DFT results

Q: What does r²SCAN+rVV10 give for a film of Ni(111) on zircon-type HfSiO₄(101)?
A: The interfacial spacing d is 2.09 angstrom.

Task: estimate the r²SCAN+rVV10 result for a film of Cu₃Au(111) on ZrO₂(001) (baddeleyite type).
Answer: interfacial spacing d 1.94 angstrom

Task: estimate the r²SCAN+rVV10 result for a film of W(110) on SiO₂(111) (α-cristobalite type).
Answer: interfacial spacing d 1.40 angstrom

Q: What does r²SCAN+rVV10 give for Ta(110) on SrO-ended SrTiO3(001) (cubic perovskite structure) (remark: the interface didn't stay intact)?
A: The interfacial spacing d is 1.58 angstrom.

Task: estimate the r²SCAN+rVV10 result for a film of W(110) on Hf-terminated orthorhombic perovskite-type SrHfO₃(010).
Answer: interfacial spacing d 2.15 angstrom

Q: What does r²SCAN+rVV10 give for a film of Ti(0001) on fluorite-type CaF₂(111)?
A: The interfacial spacing d is 2.29 angstrom.

Task: estimate the r²SCAN+rVV10 result for Nb(110) on PtSi(210) (MnP structure).
Answer: interfacial spacing d 1.78 angstrom

Q: What does r²SCAN+rVV10 give for a film of Ru(0001) on TiO₂(101) (rutile type)?
A: The interfacial spacing d is 1.76 angstrom.